Sc2MgGe2 [P4/mbm] / DFT (r2SCAN) / modulus of rigidity 68 GPa / E-modulus 161 GPa